DFT results

Task: estimate the r²SCAN+rVV10 result for Rb₂NiBr₆ in P2₁/m.
Answer: magnetic moment 0.00 μB/formula unit

Task: estimate the r²SCAN result for NbV₇S₁₄ in P3̄ (remark: the magnetic order is undecided).
Answer: magnetic moment per formula unit 10.91 μB

Task: estimate the r²SCAN result for TiFe₂B₄ in Immm (remark: the magnetic order is undecided).
Answer: total magnetic moment per formula unit 4.44 Bohr magnetons

Q: What does rev-vdW-DF2 give for BiSb₂Te₄ in R3̄m?
A: The magnetic moment per formula unit is 0.00 μB.

Q: What does r²SCAN+rVV10 give for BaCaSe₂ in R3̄m?
A: The total magnetic moment is 0.00 μB per formula unit.

Task: estimate the r²SCAN+rVV10 result for OsBr6Cl in C2/c.
Answer: total magnetic moment 0.00 μB per formula unit

Q: What does LDA give for Mn₂As in P4/nmm (remark: other calculations of this phase find no net moment)?
A: The total spin moment is 5.74 μB per formula unit.

Q: What does r²SCAN give for KCuTiSe₃ in Cmc2₁?
A: The total magnetic moment per formula unit is 0.00 Bohr magnetons.